In2Te2Se [Cc] by G₀W₀@r²SCAN → bandgap calculated with G0W0 1.91 eV
GeSi11C12 [P31m] by G₀W₀@r²SCAN → bandgap calculated with G0W0 3.51 eV
Ba3Ta2O8 [R-3m] by G₀W₀@r²SCAN → bandgap calculated with G0W0 6.74 eV